Simulation summary

α-silver vanadium trioxide (#15) | r2SCAN | second-order elastic constant C46: -5.4 GPa